DFT results

crystal	space group	theory	ε′(633 nm)	absorptive part ε$_{2}$ of the complex permittivity for 633 nm light
TiCu$_{5}$Sn$_{2}$	P4/mmm	r²SCAN	-0.33	26
Sc$_{4}$PtAg$_{2}$In	R-3m	r²SCAN	0.46	12
La2Ni3Ga	Fmmm	r²SCAN	-6.9	22
CrB-type NdGa	-	r²SCAN	3.7	14
Y$_{3}$PtIn$_{3}$Sn$_{2}$	P-62m	r²SCAN	8.7	24
BaPd$_{2}$As	I4$_{1}$/amd	r2SCAN+rVV10	0.76	11
La2PtCuSn4	Amm2	r²SCAN	-1.3	20
Ta2WB2	P4/mbm	r²SCAN	3.3	26
PtCu$_{4}$Au$_{2}$	I4/mmm	r²SCAN	-9.7	15
BaCaHgBi2	Cmc21, No. 36	r2SCAN+rVV10	17	22
Ni2Ir	I4/mmm	r²SCAN	-17	27
Ti$_{6}$CON	P4$_{2}$nm	r²SCAN	4.6	20
Ti$_{4}$Cu$_{3}$Au	P4mm	r²SCAN	3.1	34
BaNi$_{3}$Ga$_{2}$	C2/m	r²SCAN	-4.5	14
Ti2AuN	P63/mmc, No. 194	r²SCAN	1.8	17
Ir$_{2}$Zn$_{3}$Al$_{8}$	Cmmm	r²SCAN	-0.58	13
Y$_{5}$Ni$_{2}$Cu	I4/mcm	r²SCAN	-4.9	16
BaAlSi	P6$_{3}$/mmc	r²SCAN	10	9.9
Mg$_{2}$Pd$_{8}$As	P4/mmm	r²SCAN	-7.2	22
V$_{6}$WMn$_{2}$	C2/m	r²SCAN	1.1	32
Sc2Fe3Ru	R-3m	r²SCAN	-6.8	25
SrScPd	P4/nmm	r²SCAN	-7.7	14
PtZnAl2	Cmcm	r²SCAN	-3.2	23
Li$_{13}$In$_{3}$	Fd-3m	r²SCAN	-13	4.9
Fe2RhPt3	Cmmm	r²SCAN	-5.8	35
Heusler Fe2CrGa	Fm-3m	r²SCAN	2.5	26
In7GaBi4	C2/m	r2SCAN+rVV10	-16	22
Rh3AuGa2	P4/mmm	r²SCAN	0.23	19
ScNiCuIn	F-43m	r²SCAN	-7.3	13
La$_{2}$Cu$_{4}$AlSi$_{3}$	P-4m2	r²SCAN	3.0	16
LaAg$_{7}$Zn$_{5}$	Imm2	r²SCAN	-17	13
Ta$_{3}$Zn$_{2}$N	P4$_{1}$32	r²SCAN	4.8	26